Simulation summary

sulvanite-type Cu₃TaSe₄; GW (G0W0 from r²SCAN); quasiparticle residue at the top of the valence band: 0.73; QP weight at the CBM: 0.76
Nb1 O2 (P2₁/c); GW (G0W0 from HSE06); quasiparticle residue at the top of the valence band: 0.72; QP weight at the CBM: 0.74
SrLa2Ta2N6 (I4/mmm); GW (G0W0 from r²SCAN); quasiparticle residue at the top of the valence band: 0.74; QP weight at the CBM: 0.79
F6 Rb2 Th1 (P6̄2m); GW (G0W0 from r²SCAN); quasiparticle residue at the top of the valence band: 0.80; QP weight at the CBM: 0.85
K1 La1 O4 Ti1 (P4/nmm); GW (G0W0 from r²SCAN); quasiparticle residue at the top of the valence band: 0.76; QP weight at the CBM: 0.76